- La2AgZn3 [Fmmm]: r2SCAN conventional cell volume 1110 Å³, number of formula units Z 8
- ScHfGe4 [Amm2, #38]: PBEsol cell volume V (Z = 2) 210.4 Å³
- Gd2Tl [P63/mmc]: r2SCAN cell volume (6 atoms) 174.3 Å³
- perovskite BaSnO3: PBEsol volume of the conventional unit cell 70.70 Å³, number of atoms in the cell 5
- Fe3PO4F3 [R3]: PBE+U volume of the conventional unit cell (hexagonal axes, Z = 3) 577.2 Å³
- La4InTe3 [I4/mmm]: PBEsol unit-cell volume 527.2 Å³, number of formula units Z 2, volume per atom 32.95 Å³
- PtAgIr6 [P4/mmm]: PET-OMat-S (machine-learned potential) cell volume V (8 atoms) 119.7 Å³
- CdInAsTe [Pmn2_1, #31]: r2SCAN cell volume (8 atoms) 253.1 Å³
- Al8P3As5 [R3m]: PBEsol conventional cell volume (hexagonal axes) 1055 Å³, number of formula units Z 3
- Ta2NiSi3 [Fmmm, #69]: vdW-DF2 cell volume V (48 atoms) 734.7 Å³
- HfRhPtAu [Pmmm]: PET-OMAD-S (machine-learned potential) conventional cell volume (Z = 1) 63.37 Å³
- Ti2ZnN MAX phase: r2SCAN unit-cell volume 104.2 Å³, number of formula units Z 2
- BiSb3Te6 [C2/m]: r²SCAN+rVV10 cell volume V (Z = 4) 1339 Å³
- Sc2GaC [R3m, #160]: PBEsol unit-cell volume (hexagonal axes, 12 atoms) 200.2 Å³
- BiVO4 [P-4m2, #115]: rev-vdW-DF2 (remark: doubtful) unit cell volume (6 atoms) 71.70 Å³
- Ti5W2 [I4/mmm, #139]: PBEsol unit-cell volume (14 atoms) 228.2 Å³, volume per atom 16.30 Å³
- Ni2AgSn [Ama2, #40]: PBEsol cell volume (Z = 4) 228.4 Å³
- Ti6HgAlN2 [Fm-3m, #225]: r2SCAN unit-cell volume (40 atoms) 565.6 Å³
- ScHfIrPtSb2 [P3m1]: r²SCAN+rVV10 unit cell volume (18 atoms) 375.8 Å³, volume per atom 20.88 Å³
- GdYO3 [P3m1, #156]: LDA unit cell volume 65.97 Å³, number of atoms in the cell 5, volume per atom 13.19 Å³
- Cs2Rb2IBr3 [Cm]: r2SCAN volume of the unit cell (16 atoms) 756.0 Å³
- Cu2RhAl3 [Cmmm, #65]: r2SCAN volume of the unit cell 156.3 Å³, number of atoms in the cell 12, volume per atom 13.03 Å³
- In2Al3AsP4 [R3m]: MACE-MPA-0 (machine-learned potential) cell volume (hexagonal axes) 701.8 Å³, number of formula units Z 3
- V8N [P4_2/mnm, #136]: r2SCAN cell volume V 222.8 Å³, number of atoms in the cell 18, volume per atom 12.38 Å³
- Y2Ga2AlSi [P-6m2, #187]: r2SCAN unit cell volume (Z = 1) 122.8 Å³
- Ca2Bi2O5 [P2_1/c, #14]: PBEsol unit-cell volume (Z = 2) 278.4 Å³
- KVF5 [Pmc2_1, #26]: PBE+U unit cell volume (28 atoms) 445.2 Å³
- Co3NiTi2 [Amm2]: SevenNet-l3i5 (machine-learned potential) (remark: doubtful: it relaxed to a cell whose proportions differ from the given one's by over 8%) unit cell volume 147.1 Å³, number of formula units Z 2
- In2SbAs [P-4m2]: WC unit cell volume 127.6 Å³, number of formula units Z 1
- InGaSbAs [R3m, #160]: PBEsol cell volume V (hexagonal axes) 340.8 Å³, number of formula units Z 3, volume per atom 28.40 Å³
- C18H10Cl2O2Se2 [P-1, #2]: MACE-MPA-0+D3(BJ) (machine-learned potential) volume of the conventional unit cell (Z = 1) 407.9 Å³
- BaCu3O4 [Cmmm, #65]: r2SCAN volume of the unit cell (Z = 2) 239.0 Å³